Calculated properties

NaVO2F2 (P21, #4), holes in the valence band | HSE06+SOC | Seebeck coefficient at 900 K (doping 1e+18 per cm³) 810 μV/K | Seebeck coefficient at 900 K (doping 1e+19 per cm³) 611 μV/K | Seebeck coefficient at 900 K (doping 1e+20 per cm³) 412 μV/K | Seebeck coefficient at 900 K (doping 1e+21 per cm³) 209 μV/K
orthorhombic La2TiO5, holes in the valence band | HSE06+SOC | Seebeck coefficient at 900 K (doping 1e+18 per cm³) 796 μV/K | Seebeck coefficient at 900 K (doping 1e+19 per cm³) 597 μV/K | Seebeck coefficient at 900 K (doping 1e+20 per cm³) 399 μV/K | Seebeck coefficient at 900 K (doping 1e+21 per cm³) 200 μV/K
BaSrZr2O6 (Cmmm, #65), free carriers (electrons) | HSE06+SOC | Seebeck coefficient at 900 K (doping 1e+18 per cm³) -650 μV/K | Seebeck coefficient at 900 K (doping 1e+19 per cm³) -452 μV/K | Seebeck coefficient at 900 K (doping 1e+20 per cm³) -263 μV/K | Seebeck coefficient at 900 K (doping 1e+21 per cm³) -116 μV/K
Au3AsS3 (R3c, #161), holes in the valence band | r²SCAN+SOC | Seebeck coefficient at 900 K (doping 1e+18 per cm³) 780 μV/K | Seebeck coefficient at 900 K (doping 1e+19 per cm³) 583 μV/K | Seebeck coefficient at 900 K (doping 1e+20 per cm³) 386 μV/K | Seebeck coefficient at 900 K (doping 1e+21 per cm³) 202 μV/K
La3CuGeS7 (P63, #173), holes in the valence band | r²SCAN+SOC | Seebeck coefficient at 900 K (doping 1e+18 per cm³) 759 μV/K | Seebeck coefficient at 900 K (doping 1e+19 per cm³) 560 μV/K | Seebeck coefficient at 900 K (doping 1e+20 per cm³) 362 μV/K | Seebeck coefficient at 900 K (doping 1e+21 per cm³) 170 μV/K
Yb4Mg3H14 (P-62m, #189), free carriers (electrons) | r²SCAN+SOC (remark: The undoped crystal's own electrons and holes change the coefficient by 10 μV/K or more up to 10¹⁸ per cm³ at 300 K, up to 10²⁰ at 600 K and up to 10²⁰ at 900 K, and the second set's often at heavier doping and lower temperature too. Those values hang on the gap, and on giving electrons and holes the same relaxation time. r2SCAN usually makes a gap too narrow. HSE06 gives these bands a gap of 1.83 eV) | Seebeck coefficient at 900 K (doping 1e+18 per cm³) -238 μV/K | Seebeck coefficient at 900 K (doping 1e+19 per cm³) -237 μV/K | Seebeck coefficient at 900 K (doping 1e+20 per cm³) -229 μV/K | Seebeck coefficient at 900 K (doping 1e+21 per cm³) -163 μV/K
Ca2Ga2SiO6(OH)2 (I-42m, #121), holes in the valence band | HSE06+SOC (remark: The holes are so heavy that they may hop rather than move in bands, which the calculation assumes) | Seebeck coefficient at 900 K (doping 1e+18 per cm³) 848 μV/K | Seebeck coefficient at 900 K (doping 1e+19 per cm³) 650 μV/K | Seebeck coefficient at 900 K (doping 1e+20 per cm³) 452 μV/K | Seebeck coefficient at 900 K (doping 1e+21 per cm³) 252 μV/K
KNaTeO3·3H2O (P31c, #159), free carriers (electrons) | r²SCAN+SOC | Seebeck coefficient at 900 K (doping 1e+18 per cm³) -742 μV/K | Seebeck coefficient at 900 K (doping 1e+19 per cm³) -543 μV/K | Seebeck coefficient at 900 K (doping 1e+20 per cm³) -345 μV/K | Seebeck coefficient at 900 K (doping 1e+21 per cm³) -144 μV/K